| formula | symmetry | case | method | defect formation energy without geometry optimisation [eV] | total moment difference (final − initial) [Bohr magnetons] |
|---|---|---|---|---|---|
| HfGeO₄ | I4₁/a | neutral vacant Hf site, μ_Hf at the Hf-rich limit | r2SCAN | 19.95 | 2 |